First-principles data

r2SCAN and r2SCAN+rVV10 gives LaGaSe₂ in Pm, No. 6 (remark: signs depend on the cell's orientation) a r11 Pockels coefficient of 6.19 pm/V, a r33 Pockels coefficient of 5.49 pm/V, a r62 Pockels coefficient of 4.82 pm/V, a r21 Pockels coefficient of 2.32 pm/V, a r13 Pockels coefficient of -1.40 pm/V and a r23 Pockels coefficient of -1.06 pm/V.
r2SCAN and r2SCAN+rVV10 predicts that LiAsF₆·3H₂O in P6₃mc, No. 186 (remark: signs depend on the cell's orientation) has a r33 Pockels coefficient of -1.01 pm/V, a r13 Pockels coefficient of 0.60 pm/V and a r51 Pockels coefficient of -0.16 pm/V.
r2SCAN and r2SCAN+rVV10 predicts that CdC₂H₃PO₃·H₂O in Pmn2₁, No. 31 (remark: signs depend on the cell's orientation) has a r33 Pockels coefficient of 1.79 pm/V, a r23 Pockels coefficient of -0.83 pm/V, a r13 Pockels coefficient of 0.81 pm/V, a r51 Pockels coefficient of 0.13 pm/V and a r42 Pockels coefficient of 0.04 pm/V.
r2SCAN and r2SCAN+rVV10 predicts that YInTe₃ in Ama2, No. 40 (remark: signs depend on the cell's orientation) has a r33 Pockels coefficient of 5.36 pm/V, a r23 Pockels coefficient of -3.50 pm/V, a r51 Pockels coefficient of -3.14 pm/V, a r13 Pockels coefficient of -2.55 pm/V and a r42 Pockels coefficient of -1.61 pm/V.
r2SCAN gives CaBiGaB₂O₇ in Cmm2, No. 35 (remark: signs depend on the cell's orientation) a r51 Pockels coefficient of -5.64 pm/V, a r13 Pockels coefficient of -2.68 pm/V, a r42 Pockels coefficient of 0.89 pm/V, a r23 Pockels coefficient of 0.64 pm/V and a r33 Pockels coefficient of -0.20 pm/V.
r2SCAN gives α-SrAl₂O₄ (remark: signs depend on the cell's orientation) a r22 Pockels coefficient of 1.04 pm/V, a r32 Pockels coefficient of 0.61 pm/V, a r52 Pockels coefficient of -0.38 pm/V, a r12 Pockels coefficient of 0.37 pm/V, a r61 Pockels coefficient of -0.31 pm/V and a r43 Pockels coefficient of 0.14 pm/V.
r2SCAN predicts that MgAl6O10 in Cm (remark: signs depend on the cell's orientation) has a r42 Pockels coefficient of -0.01 pm/V, a r53 Pockels coefficient of -0.01 pm/V, a r62 Pockels coefficient of 0.00 pm/V and a r21 Pockels coefficient of 0.00 pm/V.
r2SCAN predicts that Na₂SiO₃ in Cmc2₁, No. 36 (remark: signs depend on the cell's orientation) has a r42 Pockels coefficient of 0.17 pm/V, a r51 Pockels coefficient of 0.03 pm/V and a r13 Pockels coefficient of 0.02 pm/V.
r2SCAN gives AlTaO₄ in Pnc2, No. 30 (remark: signs depend on the cell's orientation) a r33 Pockels coefficient of 4.98 pm/V, a r51 Pockels coefficient of 2.42 pm/V, a r13 Pockels coefficient of 1.45 pm/V, a r42 Pockels coefficient of 0.98 pm/V and a r23 Pockels coefficient of 0.34 pm/V.
r2SCAN and r2SCAN+rVV10 predicts that Ga₂Te₂S in Imm2, No. 44 (remark: signs depend on the cell's orientation) has a r51 Pockels coefficient of 5.44 pm/V, a r13 Pockels coefficient of 4.24 pm/V, a r23 Pockels coefficient of -3.65 pm/V, a r42 Pockels coefficient of -3.52 pm/V and a r33 Pockels coefficient of 1.87 pm/V.
r2SCAN and r2SCAN+rVV10 predicts that BaAu₂SiSe₃S in P1, No. 1 (remark: signs depend on the cell's orientation) has a r21 Pockels coefficient of -6.86 pm/V, a r31 Pockels coefficient of 5.90 pm/V, a r62 Pockels coefficient of -1.58 pm/V, a r53 Pockels coefficient of 1.15 pm/V, a r12 Pockels coefficient of -0.68 pm/V and a r22 Pockels coefficient of -0.64 pm/V.
r2SCAN predicts that ScAs3O9 in Cc (remark: signs depend on the cell's orientation) has a r42 Pockels coefficient of 1.89 pm/V, a r23 Pockels coefficient of 1.87 pm/V, a r11 Pockels coefficient of 1.16 pm/V, a r33 Pockels coefficient of -0.87 pm/V, a r13 Pockels coefficient of -0.74 pm/V and a r21 Pockels coefficient of 0.52 pm/V.
r2SCAN gives lithium niobate-type ZnGeO₃ (remark: signs depend on the cell's orientation) a r33 Pockels coefficient of 0.54 pm/V, a r22 Pockels coefficient of 0.25 pm/V, a r13 Pockels coefficient of -0.25 pm/V and a r51 Pockels coefficient of -0.23 pm/V.
r2SCAN predicts that KZnBe3F9 in P-6c2 (remark: signs depend on the cell's orientation) has a r22 Pockels coefficient of -0.41 pm/V.